Calculated properties

formula, symmetry, method, result
Rb4LiPa3Te8, R-3m, r2SCAN+rVV10, Pa–Te nearest-neighbor distance 3.11 Å; Li–Te nearest-neighbor distance 3.13 Å; Rb–Te nearest-neighbor distance 3.59 Å
MgZr6Al, "P4/mmm, no. 123", r2SCAN, Zr–Al nearest-neighbor distance 3.08 Å; distance between nearest zirconium atoms 3.08 Å; Mg–Zr nearest-neighbor distance 3.13 Å
Ca2Pt4Ga3Si, "P-4m2, no. 115", r2SCAN, Pt–Ga nearest-neighbor distance 2.48 Å; Pt–Si nearest-neighbor distance 2.48 Å; Ca–Ga nearest-neighbor distance 3.20 Å
Ni3Co2Sb(PO4)6, P1, r2SCAN+U, P–O nearest-neighbor distance 1.49 Å; Sb–O nearest-neighbor distance 1.92 Å; Ni–O nearest-neighbor distance 1.93 Å; Co–O nearest-neighbor distance 2.05 Å
Y3Rh7Si4, "C2/m, no. 12", r2SCAN, Rh–Si nearest-neighbor distance 2.38 Å; Y–Si nearest-neighbor distance 2.85 Å; Y–Rh nearest-neighbor distance 2.89 Å
SrMgV(PO4)2, "P-1, no. 2", r2SCAN+U, P–O nearest-neighbor distance 1.51 Å; Mg–O nearest-neighbor distance 2.00 Å; V–O nearest-neighbor distance 2.08 Å; Sr–O nearest-neighbor distance 2.52 Å
Ba3Si, "Pnma, no. 62", r2SCAN+rVV10, Ba–Si nearest-neighbor distance 3.30 Å
Gd2(CO3)3, "I213, no. 199", r2SCAN, C–O nearest-neighbor distance 1.28 Å; Gd–O nearest-neighbor distance 2.39 Å
La2Pt4AgGa3, "P-4m2, no. 115", r2SCAN, Pt–Ga nearest-neighbor distance 2.50 Å; Pt–Ag nearest-neighbor distance 2.73 Å; La–Pt nearest-neighbor distance 3.13 Å
CaAuIn, P63/mmc, r2SCAN, Au–In nearest-neighbor distance 2.78 Å; Ca–Au nearest-neighbor distance 3.30 Å
La4InGe3, Pmm2, r2SCAN, distance between nearest germanium atoms 2.71 Å; In–Ge nearest-neighbor distance 2.77 Å; La–Ge nearest-neighbor distance 3.22 Å; La–In nearest-neighbor distance 3.26 Å
Al(SeH)Se, "Pm, no. 6", r2SCAN+rVV10, H–Se nearest-neighbor distance 1.52 Å; Al–Se nearest-neighbor distance 2.36 Å
Rb3K4NaBr8, "R-3m, no. 166", r2SCAN+rVV10, Na–Br nearest-neighbor distance 3.18 Å; K–Br nearest-neighbor distance 3.24 Å; Rb–Br nearest-neighbor distance 3.36 Å
Co(BF4)F, C2/c, r2SCAN+U, B–F nearest-neighbor distance 1.40 Å; Co–F nearest-neighbor distance 1.92 Å
NaTl2PaS4, P2/m, r2SCAN+rVV10, Pa–S nearest-neighbor distance 2.55 Å; Na–S nearest-neighbor distance 2.81 Å; Tl–S nearest-neighbor distance 3.11 Å
K2PdTe3O12, "R-3m, no. 166", r2SCAN, Te–O nearest-neighbor distance 1.89 Å; Pd–O nearest-neighbor distance 1.98 Å; K–O nearest-neighbor distance 2.93 Å
Sc5ZrRu4, "P4/mmm, no. 123", r2SCAN, Sc–Ru nearest-neighbor distance 2.69 Å; distance between nearest zirconium atoms 3.21 Å
Sr16Co2Fe6Mo8O45, P1, r2SCAN+U, Mo–O nearest-neighbor distance 1.84 Å; Fe–O nearest-neighbor distance 1.95 Å; Co–O nearest-neighbor distance 2.01 Å; Sr–O nearest-neighbor distance 2.47 Å
GaNb4S8, "F-43m, no. 216", r2SCAN, Ga–S nearest-neighbor distance 2.30 Å; Nb–S nearest-neighbor distance 2.41 Å
La5Mg4Al, "P4/mmm, no. 123", r2SCAN, La–Al nearest-neighbor distance 3.30 Å; La–Mg nearest-neighbor distance 3.43 Å
ordered YIn0.75Ga0.25, "Pmm2, no. 25", r2SCAN, In–Ga nearest-neighbor distance 2.78 Å; distance between nearest indium atoms 2.87 Å; Y–Ga nearest-neighbor distance 3.07 Å; Y–In nearest-neighbor distance 3.17 Å
LaScTe2, "R3m, no. 160", r2SCAN+rVV10, Sc–Te nearest-neighbor distance 2.89 Å; La–Te nearest-neighbor distance 3.21 Å
DyAsO, "Imm2, no. 44", r2SCAN, Dy–O nearest-neighbor distance 2.25 Å; distance between nearest arsenic atoms 2.57 Å
Y3Ni3Ga, "Cmcm, no. 63", r2SCAN, distance between nearest nickel atoms 2.45 Å; Ni–Ga nearest-neighbor distance 2.47 Å; Y–Ni nearest-neighbor distance 2.84 Å
AcMg4In2, R-3m, r2SCAN, Mg–In nearest-neighbor distance 2.90 Å; Ac–In nearest-neighbor distance 3.51 Å
TiRh4Al5, P4/mmm, r2SCAN, Rh–Al nearest-neighbor distance 2.56 Å; Ti–Al nearest-neighbor distance 2.82 Å
Al2AmCl8, "P2/c, no. 13", r2SCAN+rVV10, Al–Cl nearest-neighbor distance 2.15 Å; Am–Cl nearest-neighbor distance 2.97 Å
AgIn, Pmmn, r2SCAN, Ag–In nearest-neighbor distance 2.93 Å
Nb3NiC, "Cmcm, no. 63", r2SCAN, Nb–C nearest-neighbor distance 2.18 Å; Nb–Ni nearest-neighbor distance 2.54 Å
Rb2CdZn2S4, "C2/m, no. 12", r2SCAN+rVV10, Zn–S nearest-neighbor distance 2.29 Å; Cd–S nearest-neighbor distance 2.65 Å; Rb–S nearest-neighbor distance 3.37 Å
Sc5Bi2Sb2, "Cmce, no. 64", r2SCAN, Sc–Sb nearest-neighbor distance 2.91 Å; Sc–Bi nearest-neighbor distance 2.95 Å
ScNbGa, "P4/nmm, no. 129", r2SCAN, distance between nearest niobium atoms 2.77 Å; Nb–Ga nearest-neighbor distance 2.82 Å; Sc–Ga nearest-neighbor distance 2.83 Å